Task: estimate the PET-OMat-S (machine-learned potential) result for ScRh2Pt [P4/mmm].
Answer: unit-cell volume 61.66 Å³, number of atoms in the cell 4 and volume per atom 15.42 Å³